formula  symmetry  functional  net moment per formula unit [μB]
As₃₂PbSi₈Sn₈Zn₁₅  P4̄  r2SCANh  0.00